Calculated properties

We ran PET-MAD-S 1.6 (machine-learned potential) on trigonal PtBi2 [P31m, no. 157] and found that its cell volume is 239.1 Å³ and its number of atoms in the cell is 9.

When Ca2AlBiO6 [I4/m, no. 87] is calculated with r²SCAN, the unit cell volume is 235.3 Å³ and the number of formula units Z is 2.

We ran r²SCAN on ScHf2Sn [Cmcm, no. 63] and found that its unit cell volume is 348.8 Å³, its number of atoms in the cell is 16 and its volume per atom is 21.80 Å³.

We ran GGA-PBEsol on Sc5AgS8 [F-43m] and found that its volume of the unit cell (Z = 4) is 1199 Å³.

We ran OFR2 on Fe5Co6Ga [Immm, no. 71] and found that its unit cell volume is 269.0 Å³ and its number of formula units Z is 2.

When VRuCo2 [P4/mmm, no. 123] is calculated with optB88-vdW, the conventional cell volume is 47.04 Å³ and the number of atoms in the cell is 4.

We ran r²SCANh on Bi2(SeO3)2(SeO4) [C2/c, no. 15] and found that its conventional cell volume (60 atoms) is 898.8 Å³ and its volume per atom is 14.98 Å³.

We ran r²SCAN+rVV10 on As2SeS2 [C2/c, no. 15] and found that its unit-cell volume (Z = 4) is 517.4 Å³.

When AlTaO4 [Pbcn, no. 60] is calculated with r²SCAN, the conventional cell volume (Z = 4) is 240.2 Å³.

When Ti3Pd5 [P4/mmm, no. 123] is calculated with HSE03, the unit cell volume is 122.6 Å³, the number of formula units Z is 1 and the volume per atom is 15.32 Å³.

We ran r²SCAN on InGa6Sb3As4 [R3m, no. 160] and found that its conventional cell volume (hexagonal axes) is 1101 Å³ and its number of formula units Z is 3.

When CsRbAg4I6 [Amm2, no. 38] is calculated with GGA-PBEsol, the cell volume (24 atoms) is 909.0 Å³ and the volume per atom is 37.87 Å³.

When Gd3AgO6 [P-1, no. 2] is calculated with r²SCAN, the volume of the unit cell is 140.4 Å³ and the number of formula units Z is 1.

When Ge7Si [Cm, no. 8] is calculated with GGA-PBEsol, the unit cell volume is 361.1 Å³, the number of atoms in the cell is 16 and the volume per atom is 22.57 Å³.

When BeO [P42/mnm, no. 136] is calculated with PBEsol+D3(BJ), the unit-cell volume (Z = 4) is 56.32 Å³.

We ran GGA-PBEsol on MgHgZn3S5 [R3m, no. 160] and found that its cell volume V (hexagonal axes) is 628.9 Å³ and its number of formula units Z is 3.

When NbMo3SSe7 [Pm, no. 6] is calculated with rev-vdW-DF2, the unit cell volume is 245.6 Å³ and the number of atoms in the cell is 12.

When Lu2RuRh [Fm-3m, no. 225] is calculated with r²SCAN, the cell volume (Z = 4) is 292.6 Å³ and the volume per atom is 18.29 Å³.

We ran GGA-PBEsol on TaVC2 [R-3m] and found that its unit cell volume (hexagonal axes, 12 atoms) is 118.7 Å³.

When TlBiF6 [R-3, no. 148] is calculated with GGA-PBEsol, the unit-cell volume (hexagonal axes) is 398.2 Å³, the number of atoms in the cell is 24 and the volume per atom is 16.59 Å³.

When TiSb12O20 [I23, no. 197] is calculated with r²SCAN, the cell volume (Z = 2) is 997.3 Å³.

We ran PET-OMAD-S (machine-learned potential) on In2GaN2As [P3m1] and found that its cell volume is 211.2 Å³ and its number of atoms in the cell is 12.

When YMo6Te8 [R-3] is calculated with r²SCAN+rVV10, the unit cell volume (hexagonal axes, 45 atoms) is 1098 Å³.

When Rb4SbBr [C2/c, no. 15] is calculated with r²SCAN+rVV10, the cell volume (24 atoms) is 1271 Å³.